## CuScTiS4 (Imma)
DFT-r2SCAN results
maximum ρλ over the transport axes: 895 ×10⁻¹⁶ Ω m²

## Ni5Rh6V (Immm)
DFT-r2SCAN results
maximum ρλ over the transport axes: 9.90 ×10⁻¹⁶ Ω m²
transport spin polarization: -3 %

## B2NdRu3 (P6/mmm)
DFT-r2SCAN results
maximum ρλ over the transport axes: 12.5 ×10⁻¹⁶ Ω m²

## Mg3Ir (Pnma)
DFT-r2SCAN results
maximum ρλ over the transport axes: 20.1 ×10⁻¹⁶ Ω m²

## Ga4Ru5Ti (P4/mmm)
DFT-r2SCAN results
maximum ρλ over the transport axes: 14.5 ×10⁻¹⁶ Ω m²
transport spin polarization: 0.0 %

## AsLa6Sb2Te3 (C2/m)
r2SCAN+rVV10 results
maximum ρλ over the transport axes: 32.8 ×10⁻¹⁶ Ω m²

## IrPd2V (Ama2)
DFT-r2SCAN results
maximum ρλ over the transport axes: 46.2 ×10⁻¹⁶ Ω m²

## Ag5F4O (I4/m)
DFT-r2SCAN results
maximum ρλ over the transport axes: 140 ×10⁻¹⁶ Ω m²
transport spin polarization: -98 %

## RhIr8 (I4/mmm)
DFT-r2SCAN results
maximum ρλ over the transport axes: 4.62 ×10⁻¹⁶ Ω m²

## Ba6Au3O (Cmc21)
DFT-r2SCAN results
maximum ρλ over the transport axes: 72.0 ×10⁻¹⁶ Ω m²

## InMg5Rh6 (Immm)
DFT-r2SCAN results
maximum ρλ over the transport axes: 9.86 ×10⁻¹⁶ Ω m²

## TaNb2Mn (P4/mmm)
DFT-r2SCAN results
maximum ρλ over the transport axes: 15.8 ×10⁻¹⁶ Ω m²

## PtTe5 (P2/m)
r2SCAN+rVV10 results
maximum ρλ over the transport axes: 104 ×10⁻¹⁶ Ω m²

## Bi2Hf2Ti (Cmc2_1)
DFT-r2SCAN results
maximum ρλ over the transport axes: 62.0 ×10⁻¹⁶ Ω m²
transport spin polarization: 0.0 %

## RhZr3 (I-42m)
DFT-r2SCAN results
maximum ρλ over the transport axes: 27.2 ×10⁻¹⁶ Ω m²
transport spin polarization: 0.0 %

## Ga4Pt2ScY (Amm2)
DFT-r2SCAN results
maximum ρλ over the transport axes: 23.3 ×10⁻¹⁶ Ω m²